1. intermetallic LiCu3 in Pm-3m: PET-OMAD-S (machine-learned potential) average linear CTE at room temperature 17.96 ppm/K, thermodynamic Grüneisen parameter γth at room temperature 1.753, heat capacity Cp at room temperature 91.60 J/(mol K), S_298.15 113.92 J/(mol K)
2. AgHf4N3 in R-3m: PBEsol, quasi-harmonic to first order, at constant pressure molar heat capacity Cp at room temperature using the PBEsol functional 169.6 J/(mol K)
3. intermetallic SrCaHg6 in P-6m2: PBEsol, quasi-harmonic to first order, at constant pressure, with the electrons' part, if any molar heat capacity Cp at room temperature using the PBEsol functional 212.8 J/(mol K)
4. intermetallic CrMo in Pm-3m: PET-OMAD-S (machine-learned potential) average linear CTE at room temperature 6.073 ppm/K, thermodynamic Grüneisen parameter γth at room temperature 1.645, heat capacity Cp at room temperature 45.82 J/(mol K), S_298.15 51.86 J/(mol K)